First-principles data

Na₂O₂ (P-62m, hexagonal), at a temperature of 300 K | r2SCAN | upper cut-off frequency enclosing 50% of the integrated spectral thermal conductivity κ(ω): 94 1/cm | upper cut-off frequency enclosing 90% of the integrated spectral thermal conductivity κ(ω): 244 1/cm
MnInAlSe₄ (I-4, tetragonal), at a temperature of 600 K | r²SCAN+rVV10 | upper cut-off frequency enclosing 50% of the integrated spectral thermal conductivity κ(ω): 33 1/cm | upper cut-off frequency enclosing 90% of the integrated spectral thermal conductivity κ(ω): 62 1/cm
RhSbSe₄ (C2/m, monoclinic), at a temperature of 600 K | r²SCAN+rVV10 | upper cut-off frequency enclosing 50% of the integrated spectral thermal conductivity κ(ω): 55 1/cm | upper cut-off frequency enclosing 90% of the integrated spectral thermal conductivity κ(ω): 113 1/cm
6H-Ba₃Cr₂WO₉ (P6₃/mmc, hexagonal), at a temperature of 600 K | r²SCAN+U | upper cut-off frequency enclosing 50% of the integrated spectral thermal conductivity κ(ω): 59 1/cm | upper cut-off frequency enclosing 90% of the integrated spectral thermal conductivity κ(ω): 254 1/cm
CuNiAuO₄ (Imma, orthorhombic), at a temperature of 300 K | r²SCAN+U | upper cut-off frequency enclosing 50% of the integrated spectral thermal conductivity κ(ω): 52 1/cm | upper cut-off frequency enclosing 90% of the integrated spectral thermal conductivity κ(ω): 133 1/cm
CrB-type VB (Cmcm), at 300 K | r2SCAN | upper cut-off frequency enclosing 50% of the integrated spectral thermal conductivity κ(ω): 174 1/cm | upper cut-off frequency enclosing 90% of the integrated spectral thermal conductivity κ(ω): 272 1/cm
HoN (Fm-3m), at 300 K | r2SCAN | upper cut-off frequency enclosing 50% of the integrated spectral thermal conductivity κ(ω): 116 1/cm | upper cut-off frequency enclosing 90% of the integrated spectral thermal conductivity κ(ω): 326 1/cm
MgNi2O3 (P-3m1), at 300 K | r²SCAN+U | upper cut-off frequency enclosing 50% of the integrated spectral thermal conductivity κ(ω): 108 1/cm | upper cut-off frequency enclosing 90% of the integrated spectral thermal conductivity κ(ω): 306 1/cm
MgSiAsP (Cc, monoclinic), at a temperature of 600 K | r2SCAN | upper cut-off frequency enclosing 50% of the integrated spectral thermal conductivity κ(ω): 51 1/cm | upper cut-off frequency enclosing 90% of the integrated spectral thermal conductivity κ(ω): 136 1/cm
AuGaS₂ (R-3m, rhombohedral), at a temperature of 300 K | r2SCAN | upper cut-off frequency enclosing 50% of the integrated spectral thermal conductivity κ(ω): 42 1/cm | upper cut-off frequency enclosing 90% of the integrated spectral thermal conductivity κ(ω): 134 1/cm
Ag₆CrSiO₈ (I4₁/amd, tetragonal), at a temperature of 300 K | r2SCAN | upper cut-off frequency enclosing 50% of the integrated spectral thermal conductivity κ(ω): 37 1/cm | upper cut-off frequency enclosing 90% of the integrated spectral thermal conductivity κ(ω): 273 1/cm
wurtsalt ZnZrN₂, at a temperature of 600 K | r2SCAN | upper cut-off frequency enclosing 50% of the integrated spectral thermal conductivity κ(ω): 110 1/cm | upper cut-off frequency enclosing 90% of the integrated spectral thermal conductivity κ(ω): 285 1/cm
NiGa₂TeO₆ (C2/c, monoclinic), at a temperature of 300 K | r²SCAN+U | upper cut-off frequency enclosing 50% of the integrated spectral thermal conductivity κ(ω): 55 1/cm | upper cut-off frequency enclosing 90% of the integrated spectral thermal conductivity κ(ω): 146 1/cm
Nd₄N₂Te₃ (Pnma, orthorhombic), at a temperature of 600 K | r²SCAN+rVV10 | upper cut-off frequency enclosing 50% of the integrated spectral thermal conductivity κ(ω): 35 1/cm | upper cut-off frequency enclosing 90% of the integrated spectral thermal conductivity κ(ω): 422 1/cm
Sr₃B₂S₆ (C2/c, monoclinic), at a temperature of 300 K | r2SCAN | upper cut-off frequency enclosing 50% of the integrated spectral thermal conductivity κ(ω): 49 1/cm | upper cut-off frequency enclosing 90% of the integrated spectral thermal conductivity κ(ω): 107 1/cm
AgInSiSe₄ (I-4, tetragonal), at a temperature of 600 K | r²SCAN+rVV10 | upper cut-off frequency enclosing 50% of the integrated spectral thermal conductivity κ(ω): 22 1/cm | upper cut-off frequency enclosing 90% of the integrated spectral thermal conductivity κ(ω): 62 1/cm